Simulation summary

| Formula | Symmetry | Functional | States at the Fermi level [per eV per atom] |
|---|---|---|---|
| Al12 Mn1 Ru1 | #38 | r2SCAN meta-GGA | 0.23 |